PBE gives SnO2 (R32) a unit cell volume (hexagonal axes) of 728.6 Å³ and a number of formula units Z of 9.
PBEsol gives MgCu₂SiSeSTe₂ (Cm) a unit cell volume (Z = 2) of 371.9 Å³ and a volume per atom of 23.24 Å³.
SevenNet-l3i5 (machine-learned potential) predicts that Zr₃MoO₈ (C222) has a unit cell volume of 350.8 Å³ and a number of atoms in the cell of 24.
PBEsol predicts that GaAu₂ (I4/mmm) has a unit cell volume (6 atoms) of 100.1 Å³.
r²SCAN gives LaYO3 (C2/m) a unit cell volume of 301.5 Å³ and a number of atoms in the cell of 20.
HSEsol predicts that BaAs₂ (P2₁/m) has a unit cell volume of 167.2 Å³ and a number of atoms in the cell of 6.
r²SCAN gives Zn₂GeSn₃O₆ (Cm) a unit cell volume (24 atoms) of 392.4 Å³.
r²SCAN predicts that Sc2Ge5 (Pmmn) has a unit cell volume of 257.7 Å³ and a number of atoms in the cell of 14.
r²SCAN predicts that InSc₂ (P6₃/mmc) has a unit cell volume of 138.1 Å³ and a number of atoms in the cell of 6.
r²SCAN gives eta-AuSn4 (Ccce) a unit cell volume (20 atoms) of 510.7 Å³.
HSE06 predicts that Ga₂B₂As₂PSb (P2) has a unit cell volume of 148.2 Å³, a number of atoms in the cell of 8 and a volume per atom of 18.52 Å³.
r²SCAN gives Nb2Pd (P-3m1) a unit cell volume of 50.91 Å³ and a number of atoms in the cell of 3.
Hartree-Fock predicts that GaAlIn₂ScN₅ (Cm) has a unit cell volume of 268.5 Å³ and a number of formula units Z of 2.
PBEsol gives ZrHfN (P3m1) a unit cell volume (3 atoms) of 46.77 Å³.
r²SCAN gives Cs2HgF4 (I4/mmm) a unit cell volume of 313.3 Å³, a number of formula units Z of 2 and a volume per atom of 22.38 Å³.
r2SCAN+rVV10 predicts that ScInF6 (R-3) has a unit cell volume (hexagonal axes) of 335.5 Å³ and a number of formula units Z of 3.
PET-OMAD-S (machine-learned potential) gives AgPbSb (F-43m) a unit cell volume of 320.7 Å³ and a number of formula units Z of 4.
LDA gives ScInAlN3 (P3m1) a unit cell volume of 62.39 Å³, a number of atoms in the cell of 6 and a volume per atom of 10.40 Å³.
LAK predicts that GaBN₂ (P3m1) has a unit cell volume of 35.40 Å³ and a number of atoms in the cell of 4.
r2SCAN+rVV10 predicts that RhBa (P6₃/mmc) has a unit cell volume of 282.0 Å³ and a number of atoms in the cell of 8.
PET-MAD-S 1.6 (machine-learned potential) predicts that Zn₂Cd₃CaS₆ (P3m1) has a unit cell volume (Z = 1) of 290.1 Å³.
r²SCAN gives Nb₃C (C2/m) a unit cell volume of 484.5 Å³ and a number of formula units Z of 8.
r²SCAN predicts that ZnBe3O4 (I-42m) has a unit cell volume (16 atoms) of 126.7 Å³ and a volume per atom of 7.920 Å³.
r2SCAN+U gives TiCeSbO₆ (P312) a unit cell volume (9 atoms) of 121.0 Å³.
PBE gives orthorhombic NiGe (Pnma) a unit cell volume (Z = 4) of 109.5 Å³ and a volume per atom of 13.69 Å³.
PBEsol predicts that Sn₄Au₂Cu (C2/m) has a unit cell volume (14 atoms) of 308.6 Å³.
r²SCAN predicts that ScCd₂CuTe₄ (C2) has a unit cell volume of 524.2 Å³ and a number of atoms in the cell of 16.
r2SCAN+rVV10 gives Sc₅B₈Bi₂ (P6̄m2) a unit cell volume (15 atoms) of 204.5 Å³.
r2SCAN+U predicts that VCrF₅ (C2/c) has a unit cell volume of 366.5 Å³ and a number of formula units Z of 4.
MACE-MPA-0 (a learned potential that was trained on PBE), at its own relaxed structure and not DFT's predicts that B2 MgLa has a unit cell volume of 62.32 Å³ and a number of atoms in the cell of 2.
PBEsol gives YGdGe₂ (Amm2) a unit cell volume of 178.6 Å³ and a number of formula units Z of 2.
PBEsol predicts that SrCaAuBi (F-43m) has a unit cell volume of 452.1 Å³, a number of atoms in the cell of 16 and a volume per atom of 28.26 Å³.